{"formula": "Ag2S", "sg": "Cmce", "xc": "r2SCAN", "unit cell volume (12 atoms) [Å³]": 225.5, "volume per atom [Å³]": 18.79}
{"formula": "tetragonal Rb3Mn2Cl7", "sg": "I4/mmm", "xc": "PBE", "unit cell volume (24 atoms) [Å³]": 681.6}
{"formula": "orthorhombic Ag3PSe4", "sg": "Pmn21", "xc": "MACE-MPA-0 (machine-learned potential)", "unit cell volume (16 atoms) [Å³]": 413.5}
{"formula": "rhombohedral InSb2Te4", "sg": "R-3m", "xc": "r2SCAN+rVV10", "unit cell volume (hexagonal axes, 21 atoms) [Å³]": 666.5}